DFT results

Formula & Space group & Case & Method & Cleavage energy [J m⁻²] \\
\hline
4H-GaSe & - & 2D form, thickness of 2 layers & SevenNet-0+D3(BJ) (machine-learned potential) & 0.31 \\
BiSbSeTe2 & No. 12 & 2D form, thickness of 2 layers & PBE+D3(BJ) & 0.46 \\
InS & No. 194 & 2D form, thickness of 4 layers & MACE-MPA-0+D3(BJ) (machine-learned potential) & 0.33 \\
TaWS4 & No. 8 & 2D form, thickness of 2 layers & PBE+D3(BJ) & 0.64 \\
InGaSeTe & Cm & sheet, 1 layer & PET-OMAD-S+D3(BJ) (machine-learned potential) & 0.66 \\
LaYGeI2 & No. 160 & 2D form, thickness of 2 layers & PET-OMAD-S+D3(BJ) (machine-learned potential) & 0.45 \\
GeSb2Te4 & No. 160 & 2D form, thickness of 2 layers & LDA & 0.43 \\
HfZrP2Cl2 & No. 6 & 2D form, thickness of 2 layers & PET-OMat-S+D3(BJ) (machine-learned potential) & 0.40 \\